Computed values

delafossite AgGaO2 in R-3m, No. 166
functional: r2SCAN+rVV10
volume of the conventional unit cell (hexagonal axes): 142.1 Å³
number of atoms in the cell: 12

strontianite (SrCO3)
functional: CHGNet 0.3.0 (machine-learned potential)
unit cell volume (20 atoms): 270.9 Å³

Fe3NiS6 in R-3, No. 148
functional: N12
remark: doubtful
unit-cell volume (hexagonal axes): 419.5 Å³
number of atoms in the cell: 30
volume per atom: 13.98 Å³

Ti4N5 in I4/m, No. 87
functional: DFT (r2SCAN)
volume of the unit cell (18 atoms): 183.1 Å³
volume per atom: 10.17 Å³

In6O in R-3m, No. 166
functional: DFT (r2SCAN)
cell volume (hexagonal axes): 1286 Å³
number of atoms in the cell: 42

MgAl2GeO6 in R-3, No. 148
functional: DFT (r2SCAN)
unit-cell volume (hexagonal axes): 298.1 Å³
number of atoms in the cell: 30

Rh3Ni3Cu2Al8 in P4/mmm, No. 123
functional: BEEF-vdW
unit cell volume (Z = 1): 209.3 Å³
volume per atom: 13.08 Å³

Li8GeO6 in P63cm, No. 185
functional: DFT-LDA
volume of the conventional unit cell: 263.9 Å³
number of formula units Z: 2
volume per atom: 8.798 Å³

Mg2ScZrAu2In2 in P-4m2, No. 115
functional: DFT (PBEsol)
volume of the unit cell: 156.8 Å³
number of atoms in the cell: 8

Rh3Mg2In in P-3m1, No. 164
functional: DFT (r2SCAN)
conventional cell volume (6 atoms): 92.02 Å³

Rb2NaInCl6 in Fm-3m, No. 225
functional: r2SCAN+rVV10
unit cell volume: 1106 Å³
number of atoms in the cell: 40

Ce2UAs2N2 in C2/m, No. 12
functional: DFT (r2SCAN)
unit cell volume (14 atoms): 292.6 Å³

BaSrHfZrO6 in P4/nmm
functional: DFT (PBEsol)
unit cell volume (20 atoms): 284.9 Å³

PbHgSeTe in R3m, No. 160
functional: DFT-LDA
volume of the unit cell (hexagonal axes): 324.4 Å³
number of atoms in the cell: 12

ZrTaSi in P4/nmm, No. 129
functional: DFT (PBEsol)
unit-cell volume: 106.6 Å³
number of atoms in the cell: 6
volume per atom: 17.77 Å³

La6ZnInC2 in P4/mmm, No. 123
functional: DFT (PBEsol)
unit-cell volume: 271.2 Å³
number of formula units Z: 1

ScAlO3 in R3c, No. 161
functional: DFT (r2SCAN)
volume of the unit cell (hexagonal axes): 293.2 Å³
number of atoms in the cell: 30

ordered Cd0.5Zn0.5Se in R3m, No. 160
functional: MACE-MPA-0 (machine-learned potential)
unit cell volume (hexagonal axes, 24 atoms): 644.4 Å³

BaPtO3 in P6322, No. 182
functional: hybrid DFT (HSE06)
conventional cell volume: 171.9 Å³
number of formula units Z: 2

GeSc4Te7 in P-3m1, No. 164
functional: rev-vdW-DF2
unit cell volume (Z = 1): 350.0 Å³

RuCo2NiAl4 in P4/mmm, No. 123
functional: DFT-LDA
conventional cell volume: 92.79 Å³
number of formula units Z: 1
volume per atom: 11.60 Å³

TiCrN2 in P-6, No. 174
functional: DFT (PBEsol)
unit cell volume: 110.7 Å³
number of formula units Z: 3
volume per atom: 9.224 Å³

Mo3W5 in Pmm2, No. 25
functional: PET-OMAD-S (machine-learned potential)
conventional cell volume: 126.4 Å³
number of formula units Z: 1

Rb2NiBr5 in I4mm, No. 107
functional: DFT (PBEsol)
unit cell volume: 521.0 Å³
number of formula units Z: 2

InSbTe2 in R-3m
functional: DFT (r2SCAN)
unit cell volume (hexagonal axes): 385.2 Å³
number of atoms in the cell: 12

SrIrIn in Pnma, No. 62
functional: r2SCAN+rVV10
unit cell volume: 280.9 Å³
number of formula units Z: 4
volume per atom: 23.41 Å³

La3CoGa in C2/m, No. 12
functional: DFT (r2SCAN)
volume of the unit cell (Z = 4): 540.6 Å³

Rb3K(TeO3)2 in P-3, No. 147
functional: r2SCAN+rVV10
unit cell volume (12 atoms): 254.9 Å³

MgBi2O6 in C2/m, No. 12
functional: MACE-MPA-0 (machine-learned potential)
volume of the conventional unit cell (Z = 2): 224.8 Å³
volume per atom: 12.49 Å³

Na2TaNbO6 in Fm-3m, No. 225
functional: DFT (r2SCAN)
cell volume: 492.2 Å³
number of atoms in the cell: 40

CoNiAl2 in P4/mmm
functional: DFT (PBE)
unit-cell volume (4 atoms): 47.80 Å³

Cd2BiPTe6 in P31m, No. 157
functional: DFT (PBE)
volume of the unit cell (Z = 1): 316.8 Å³